[DFT (PBE)] Ti2CN (R-3m): unit cell volume (hexagonal axes) = 118.5 Å³, number of atoms in the cell = 12
[DFT (PBE)] silicon carbide (Pmma, No. 51): unit cell volume (Z = 2) = 42.95 Å³, volume per atom = 10.74 Å³
[r2SCAN+rVV10] MgO (Fm-3m): unit cell volume = 73.84 Å³, number of atoms in the cell = 8, volume per atom = 9.230 Å³
[PET-OMat-S+D3(BJ) (machine-learned potential)] As3PS6 (Pm, No. 6) (remark: doubtful: it relaxed to a cell whose proportions differ from the given one's by over 8%): unit cell volume = 203.8 Å³, number of atoms in the cell = 10
[MS-PBEl] Zr3Rh2PdAl2In (Amm2): unit cell volume (18 atoms) = 322.4 Å³
[N12] LaPtSb (P63mc, No. 186): unit cell volume = 144.3 Å³, number of formula units Z = 2
[PET-OMat-S (machine-learned potential)] VCuI2F (P2/m, No. 10): unit cell volume = 126.0 Å³, number of formula units Z = 1
[DFT (r2SCAN)] molybdenum triboride (R-3m, No. 166): unit cell volume (hexagonal axes) = 220.0 Å³, number of atoms in the cell = 24
[DFT (r2SCAN)] calcium molybdate (Cmcm, No. 63): unit cell volume (24 atoms) = 351.8 Å³
[DFT (PBEsol)] Cs2AuI (R3m, No. 160): unit cell volume (hexagonal axes, Z = 3) = 598.0 Å³
[N12] AuIrO2 (P63/mmc, No. 194): unit cell volume = 104.2 Å³, number of formula units Z = 2, volume per atom = 13.03 Å³
[vdW-DF3-opt2] zinc-blende cadmium telluride: unit cell volume (Z = 4) = 279.9 Å³
[PET-OMat-S (machine-learned potential)] Pb2Sn2S3Te (Pmm2, No. 25): unit cell volume = 228.0 Å³, number of formula units Z = 1
[DFT (r2SCAN)] LiCu2F6 (P42/mnm, No. 136): unit cell volume (Z = 2) = 189.5 Å³
[DFT (PBEsol)] MoW (P4/mmm, No. 123): unit cell volume = 31.69 Å³, number of formula units Z = 1, volume per atom = 15.85 Å³
[vdW-DF3-opt2] SiAs2Te4 (R-3m, No. 166): unit cell volume (hexagonal axes) = 562.0 Å³, number of formula units Z = 3, volume per atom = 26.76 Å³
[MACE-MPA-0 (machine-learned potential)] Ge2HfTiO6 (Amm2, No. 38): unit cell volume = 270.0 Å³, number of atoms in the cell = 20
[DFT (PBE)] Nb4FeSi (P4/mcc, No. 124): unit cell volume = 193.4 Å³, number of formula units Z = 2, volume per atom = 16.12 Å³
[rev-vdW-DF2] Nb3VS10 (Pm): unit cell volume (Z = 1) = 311.6 Å³
[DFT (LDA)] HgBe2S3 (P3m1, No. 156): unit cell volume (6 atoms) = 101.2 Å³
[MACE-MPA-0 (machine-learned potential)] CdCo2F6 (P-31m): unit cell volume = 121.7 Å³, number of atoms in the cell = 9
[HSE12] NiSbAs (Pmn21, No. 31): unit cell volume (6 atoms) = 109.1 Å³
[DFT (PBEsol)] CaHgIn2F10 (P-1): unit cell volume = 225.3 Å³, number of atoms in the cell = 14
[DFT (r2SCAN)] Ti2NbNi2 (P4/mbm, No. 127): unit cell volume (Z = 2) = 144.4 Å³
[PBE+U] LuCr3Fe4O12 (C2/m): unit cell volume (Z = 2) = 424.4 Å³, volume per atom = 10.61 Å³
[DFT (PBEsol)] NpCuPO (P4/nmm, No. 129): unit cell volume = 111.4 Å³, number of atoms in the cell = 8, volume per atom = 13.92 Å³
[DFT (PBEsol)] Al3InAs4 (P-43m): unit cell volume = 192.3 Å³, number of formula units Z = 1, volume per atom = 24.03 Å³
[DFT (PBEsol)] K2BaIrO4 (I-4m2, No. 119): unit cell volume (Z = 2) = 275.5 Å³, volume per atom = 17.22 Å³
[PET-MAD-S 1.6 (machine-learned potential)] YRh2Sn (I4/mmm, No. 139) (remark: doubtful: it relaxed to a cell whose proportions differ from the given one's by over 8%): unit cell volume = 144.5 Å³, number of formula units Z = 2
[HISS] Zr2InGa (P4/mmm, No. 123): unit cell volume = 80.44 Å³, number of atoms in the cell = 4
[PET-OMat-S (machine-learned potential)] Al5As2Bi3 (R3m, No. 160): unit cell volume (hexagonal axes, 30 atoms) = 879.0 Å³
[DFT (PBE)] cubic SrTiO3 (Pm-3m): unit cell volume = 61.28 Å³, number of atoms in the cell = 5